Q: What does DFT-r2SCAN give for Cd$_3$Hg$_2$ZnS$_6$ (P3m1, #156)?
A: The volume is 24.6 Å³/atom.

Task: estimate the DFT-HSE06 result for SrMg$_2$In$_3$Pd$_2$ (Cm, #8).
Answer: volume 23.1 Å³/atom